Computed values

## triclinic BaMn<sub>2</sub>O<sub>14</sub>P<sub>4</sub> (space group No. 2), T/K = 600
r²SCAN+U results
phonon thermal conductivity (κ<sub>ph</sub>): 1.8 W/mK
lattice thermal conductivity without isotope scattering: 1.8 W/mK
κ<sub>L</sub> at 100 nm grain size: 1.6 W/mK
lattice thermal diffusivity α<sub>L</sub>: 0.68 mm²/s
C<sub>V</sub> per unit volume: 2.65 MJ/(m³ K)
C<sub>v</sub>-weighted anharmonic phonon linewidth as % of frequency: 3.3